First-principles data

* rhombohedral K3(CO3)F in R-3c: DFT (r2SCAN) vibrational entropy (50 K) 23.2 J/(mol K), vibrational entropy (100 K) 75.2 J/(mol K), vibrational entropy (200 K) 159.2 J/(mol K), vibrational entropy (298 K) 217.6 J/(mol K), vibrational entropy (600 K) 334.4 J/(mol K), vibrational entropy (1000 K) 428.8 J/(mol K)
* zinc-blende BeO: DFT (r2SCAN) vibrational entropy (50 K) 0.0 J/(mol K), vibrational entropy (100 K) 0.8 J/(mol K), vibrational entropy (200 K) 5.6 J/(mol K), vibrational entropy (298 K) 13.4 J/(mol K), vibrational entropy (600 K) 36.8 J/(mol K), vibrational entropy (1000 K) 59.4 J/(mol K) [measured: BeO (P63mc): standard entropy = 14.14 J/(mol K) (298.15 K)]
* defect chalcopyrite HgIn2Te4: r2SCAN+rVV10 vibrational entropy (50 K) 77.0 J/(mol K), vibrational entropy (100 K) 161.0 J/(mol K), vibrational entropy (200 K) 269.5 J/(mol K), vibrational entropy (298 K) 336.7 J/(mol K), vibrational entropy (600 K) 457.1 J/(mol K), vibrational entropy (1000 K) 546.0 J/(mol K)
* monoclinic Ca2MnInO5 in P2_1: r2SCAN+U vibrational entropy (50 K) 11.7 J/(mol K), vibrational entropy (100 K) 45.0 J/(mol K), vibrational entropy (200 K) 122.4 J/(mol K), vibrational entropy (298 K) 189.0 J/(mol K), vibrational entropy (600 K) 328.5 J/(mol K), vibrational entropy (1000 K) 439.2 J/(mol K)
* NaFeAs in P4/nmm: DFT (r2SCAN) vibrational entropy (50 K) 8.1 J/(mol K), vibrational entropy (100 K) 30.9 J/(mol K), vibrational entropy (200 K) 70.8 J/(mol K), vibrational entropy (298 K) 98.1 J/(mol K), vibrational entropy (600 K) 148.8 J/(mol K), vibrational entropy (1000 K) 186.6 J/(mol K)
* Zr3Ta2C5 in R-3m: DFT (r2SCAN) vibrational entropy (50 K) 9 J/(mol K), vibrational entropy (100 K) 44 J/(mol K), vibrational entropy (200 K) 118 J/(mol K), vibrational entropy (298 K) 184 J/(mol K), vibrational entropy (600 K) 332 J/(mol K), vibrational entropy (1000 K) 453 J/(mol K)
* triclinic Sr3YCr2O8 in P1: r2SCAN+U vibrational entropy (50 K) 15 J/(mol K), vibrational entropy (100 K) 71 J/(mol K), vibrational entropy (200 K) 195 J/(mol K), vibrational entropy (298 K) 297 J/(mol K), vibrational entropy (600 K) 514 J/(mol K), vibrational entropy (1000 K) 685 J/(mol K)
* tetragonal LaMgSi2 in I4_1/amd: DFT (r2SCAN) vibrational entropy (50 K) 8.0 J/(mol K), vibrational entropy (100 K) 32.0 J/(mol K), vibrational entropy (200 K) 79.2 J/(mol K), vibrational entropy (298 K) 113.6 J/(mol K), vibrational entropy (600 K) 179.6 J/(mol K), vibrational entropy (1000 K) 229.6 J/(mol K)
* monoclinic FeAs2O6 in C2/m: r2SCAN+U vibrational entropy (50 K) 5.4 J/(mol K), vibrational entropy (100 K) 25.2 J/(mol K), vibrational entropy (200 K) 79.2 J/(mol K), vibrational entropy (298 K) 132.3 J/(mol K), vibrational entropy (600 K) 258.3 J/(mol K), vibrational entropy (1000 K) 366.3 J/(mol K)
* cubic Al4SbAs3 in P-43m: r2SCAN+rVV10 vibrational entropy (50 K) 22.4 J/(mol K), vibrational entropy (100 K) 69.6 J/(mol K), vibrational entropy (200 K) 158.4 J/(mol K), vibrational entropy (298 K) 224.8 J/(mol K), vibrational entropy (600 K) 356.0 J/(mol K), vibrational entropy (1000 K) 455.2 J/(mol K)
* orthorhombic MgHf2O5 in Cmcm: DFT (r2SCAN) vibrational entropy (50 K) 9.6 J/(mol K), vibrational entropy (100 K) 36.8 J/(mol K), vibrational entropy (200 K) 99.2 J/(mol K), vibrational entropy (298 K) 154.4 J/(mol K), vibrational entropy (600 K) 273.6 J/(mol K), vibrational entropy (1000 K) 370.4 J/(mol K)
* monoclinic Ba3SrIr2O9 in C2/c: DFT (r2SCAN) vibrational entropy (50 K) 56 J/(mol K), vibrational entropy (100 K) 144 J/(mol K), vibrational entropy (200 K) 296 J/(mol K), vibrational entropy (298 K) 411 J/(mol K), vibrational entropy (600 K) 646 J/(mol K), vibrational entropy (1000 K) 831 J/(mol K)
* rhombohedral GeP in R-3m: r2SCAN+rVV10 vibrational entropy (50 K) 6.2 J/(mol K), vibrational entropy (100 K) 17.4 J/(mol K), vibrational entropy (200 K) 38.6 J/(mol K), vibrational entropy (298 K) 55.0 J/(mol K), vibrational entropy (600 K) 87.4 J/(mol K), vibrational entropy (1000 K) 112.4 J/(mol K) [measured: GeP (C2/m): standard entropy = 63 J/(mol K) (298.15 K)]
* rhombohedral ZnZrF6 in R-3: DFT (r2SCAN) vibrational entropy (50 K) 19.2 J/(mol K), vibrational entropy (100 K) 64.8 J/(mol K), vibrational entropy (200 K) 148.0 J/(mol K), vibrational entropy (298 K) 211.2 J/(mol K), vibrational entropy (600 K) 338.4 J/(mol K), vibrational entropy (1000 K) 437.6 J/(mol K)
* triclinic V2O2F3 in P-1: r2SCAN+U vibrational entropy (50 K) 4.2 J/(mol K), vibrational entropy (100 K) 23.8 J/(mol K), vibrational entropy (200 K) 77.7 J/(mol K), vibrational entropy (298 K) 126.0 J/(mol K), vibrational entropy (600 K) 232.4 J/(mol K), vibrational entropy (1000 K) 317.8 J/(mol K)
* monoclinic Na3AlF6 in P2_1/c: DFT (r2SCAN) vibrational entropy (50 K) 16 J/(mol K), vibrational entropy (100 K) 60 J/(mol K), vibrational entropy (200 K) 155 J/(mol K), vibrational entropy (298 K) 232 J/(mol K), vibrational entropy (600 K) 389 J/(mol K), vibrational entropy (1000 K) 513 J/(mol K) [measured: standard entropy = 238 J/(mol K) (cryolite, monoclinic, 298 K)]
* trigonal SmCrTeO6 in P-31c: r2SCAN+U vibrational entropy (50 K) 10.8 J/(mol K), vibrational entropy (100 K) 38.7 J/(mol K), vibrational entropy (200 K) 101.7 J/(mol K), vibrational entropy (298 K) 160.2 J/(mol K), vibrational entropy (600 K) 290.7 J/(mol K), vibrational entropy (1000 K) 399.6 J/(mol K)
* rhombohedral SrAl2As2 in R-3m: r2SCAN+rVV10 vibrational entropy (50 K) 14.0 J/(mol K), vibrational entropy (100 K) 49.5 J/(mol K), vibrational entropy (200 K) 111.0 J/(mol K), vibrational entropy (298 K) 155.0 J/(mol K), vibrational entropy (600 K) 238.0 J/(mol K), vibrational entropy (1000 K) 301.0 J/(mol K)
* monoclinic Ba2Mg3H10 in C2/m: DFT (r2SCAN) vibrational entropy (50 K) 22 J/(mol K), vibrational entropy (100 K) 64 J/(mol K), vibrational entropy (200 K) 138 J/(mol K), vibrational entropy (298 K) 202 J/(mol K), vibrational entropy (600 K) 372 J/(mol K), vibrational entropy (1000 K) 534 J/(mol K)
* rhombohedral HgCdSeS in R3m: r2SCAN+rVV10 vibrational entropy (50 K) 44.4 J/(mol K), vibrational entropy (100 K) 84.0 J/(mol K), vibrational entropy (200 K) 140.4 J/(mol K), vibrational entropy (298 K) 177.6 J/(mol K), vibrational entropy (600 K) 245.2 J/(mol K), vibrational entropy (1000 K) 296.0 J/(mol K)
* orthorhombic Mg2SiO4 in Fddd: DFT (r2SCAN) vibrational entropy (50 K) 4.2 J/(mol K), vibrational entropy (100 K) 21.7 J/(mol K), vibrational entropy (200 K) 67.2 J/(mol K), vibrational entropy (298 K) 109.2 J/(mol K), vibrational entropy (600 K) 206.5 J/(mol K), vibrational entropy (1000 K) 289.1 J/(mol K) [measured: Mg2SiO4 (forsterite (α), Pnma): standard entropy = 94.1 J/(mol K) (298 K, calorimetry)]
* trigonal MgBe2N2 in P-3m1: DFT (r2SCAN) vibrational entropy (50 K) 0.5 J/(mol K), vibrational entropy (100 K) 3.0 J/(mol K), vibrational entropy (200 K) 19.5 J/(mol K), vibrational entropy (298 K) 42.5 J/(mol K), vibrational entropy (600 K) 106.0 J/(mol K), vibrational entropy (1000 K) 163.5 J/(mol K)
* TiFeAl2 in F-43m: DFT (r2SCAN) vibrational entropy (100 K) 21.6 J/(mol K), vibrational entropy (200 K) 62.0 J/(mol K), vibrational entropy (298 K) 94.8 J/(mol K), vibrational entropy (600 K) 159.2 J/(mol K), vibrational entropy (1000 K) 209.2 J/(mol K)
* orthorhombic Ba2Ge2Se5 in Pnma: r2SCAN+rVV10 vibrational entropy (50 K) 64.8 J/(mol K), vibrational entropy (100 K) 161.1 J/(mol K), vibrational entropy (200 K) 293.4 J/(mol K), vibrational entropy (298 K) 378.0 J/(mol K), vibrational entropy (600 K) 531.0 J/(mol K), vibrational entropy (1000 K) 645.3 J/(mol K)
* rhombohedral MgIrF6 in R-3: DFT (r2SCAN) vibrational entropy (50 K) 14.4 J/(mol K), vibrational entropy (100 K) 48.8 J/(mol K), vibrational entropy (200 K) 121.6 J/(mol K), vibrational entropy (298 K) 181.6 J/(mol K), vibrational entropy (600 K) 306.4 J/(mol K), vibrational entropy (1000 K) 404.8 J/(mol K)
* orthorhombic KLiO in Cmce: DFT (r2SCAN) vibrational entropy (50 K) 7.2 J/(mol K), vibrational entropy (100 K) 23.1 J/(mol K), vibrational entropy (200 K) 51.3 J/(mol K), vibrational entropy (298 K) 73.5 J/(mol K), vibrational entropy (600 K) 120.0 J/(mol K), vibrational entropy (1000 K) 156.9 J/(mol K)
* rhombohedral RbV(SO4)2 in R-3: r2SCAN+U vibrational entropy (50 K) 25 J/(mol K), vibrational entropy (100 K) 72 J/(mol K), vibrational entropy (200 K) 157 J/(mol K), vibrational entropy (298 K) 227 J/(mol K), vibrational entropy (600 K) 386 J/(mol K), vibrational entropy (1000 K) 526 J/(mol K)
* rhombohedral Sr3SF3 in R-3: DFT (r2SCAN) vibrational entropy (50 K) 18.2 J/(mol K), vibrational entropy (100 K) 67.9 J/(mol K), vibrational entropy (200 K) 157.5 J/(mol K), vibrational entropy (298 K) 220.5 J/(mol K), vibrational entropy (600 K) 338.1 J/(mol K), vibrational entropy (1000 K) 426.3 J/(mol K)
* ZnMn3O7 in R-3: r2SCAN+U vibrational entropy (50 K) 7 J/(mol K), vibrational entropy (100 K) 30 J/(mol K), vibrational entropy (200 K) 95 J/(mol K), vibrational entropy (298 K) 161 J/(mol K), vibrational entropy (600 K) 318 J/(mol K), vibrational entropy (1000 K) 450 J/(mol K)
* monoclinic CsFeI3 in C2/c: r2SCAN+U+rVV10 vibrational entropy (50 K) 69.0 J/(mol K), vibrational entropy (100 K) 138.0 J/(mol K), vibrational entropy (200 K) 218.5 J/(mol K), vibrational entropy (298 K) 267.5 J/(mol K), vibrational entropy (600 K) 354.0 J/(mol K), vibrational entropy (1000 K) 417.5 J/(mol K)
* cubic FrYbCl3 in Pm-3m: r2SCAN+rVV10 vibrational entropy (50 K) 53.5 J/(mol K), vibrational entropy (100 K) 113.0 J/(mol K), vibrational entropy (200 K) 188.5 J/(mol K), vibrational entropy (298 K) 235.5 J/(mol K), vibrational entropy (600 K) 321.5 J/(mol K), vibrational entropy (1000 K) 384.5 J/(mol K)
* half-Heusler MnPtSn: DFT (r2SCAN) vibrational entropy (50 K) 14.7 J/(mol K), vibrational entropy (100 K) 43.5 J/(mol K), vibrational entropy (200 K) 87.0 J/(mol K), vibrational entropy (298 K) 115.2 J/(mol K), vibrational entropy (600 K) 166.5 J/(mol K), vibrational entropy (1000 K) 204.6 J/(mol K)